crystal & space group & method & result \\
\hline
La2AuZn & Pmma & DFT-r2SCAN & energy above the hull (EAH) 24 meV per atom; cohesive energy 3.78 eV per atom; DOS(E$_F$) 0.78 per eV per atom; Sommerfeld constant without mass enhancement 7.36 mJ/(mol K²); D$_{calc}$ 8.41 g/cc; E$_{form}$ (SOC) -0.600 eV per atom \\
Cu$_4$Hf$_2$ScSi$_4$ & Immm & DFT-r2SCAN & energy above the hull (EAH) 13 meV per atom; cohesive energy 5.21 eV per atom; DOS(E$_F$) 0.32 per eV per atom; Sommerfeld constant without mass enhancement 8.4 mJ/(mol K²); D$_{calc}$ 7.91 g/cc; E$_{form}$ (SOC) -0.574 eV per atom \\
MgB$_2$O$_4$ (magnesium metaborate) & C2/c & r²SCAN, harmonic, at constant volume & harmonic vibrational heat capacity at 298 K calculated with r2SCAN 91.7 J/(mol K) \\
Zr$_5$Mg & Cm & DFT-r2SCAN & energy above the hull (EAH) 52 meV per atom; cohesive energy 4.98 eV per atom; DOS(E$_F$) 0.97 per eV per atom; Sommerfeld constant without mass enhancement 13.68 mJ/(mol K²); D$_{calc}$ 5.75 g/cc \\
GaPt$_6$Ba$_2$Sb & C2/m & DFT-r2SCAN & energy above the hull (EAH) 51 meV per atom; cohesive energy 5.11 eV per atom; DOS(E$_F$) 0.31 per eV per atom; Sommerfeld constant without mass enhancement 7.4 mJ/(mol K²); D$_{calc}$ 11.8 g/cc; E$_{form}$ (SOC) -0.714 eV per atom \\
FeMg$_2$BiO$_6$ & R3 & r²SCAN+U & S$_{vib}$ at 50 K 7 J/(mol K); S$_{vib}$ at 100 K 32 J/(mol K); S$_{vib}$ at 200 K 104 J/(mol K); S$_{vib}$ at 298 K 172 J/(mol K); S$_{vib}$ at 600 K 323 J/(mol K); S$_{vib}$ at 1000 K 444 J/(mol K) \\
GaBiO$_3$ & R3c & DFT-r2SCAN & constant-volume heat capacity at 50 K 21.0 J/(mol K); constant-volume heat capacity at 100 K 46.5 J/(mol K); constant-volume heat capacity at 200 K 83.5 J/(mol K); constant-volume heat capacity at 298 K 101.0 J/(mol K); constant-volume heat capacity at 600 K 118.0 J/(mol K); constant-volume heat capacity at 1000 K 122.0 J/(mol K) \\
MoNi2 & Cmcm & DFT-r2SCAN & energy above the hull (EAH) 2 meV per atom; cohesive energy 5.03 eV per atom; DOS(E$_F$) 0.49 per eV per atom; Sommerfeld constant without mass enhancement 3.48 mJ/(mol K²); D$_{calc}$ 9.83 g/cc \\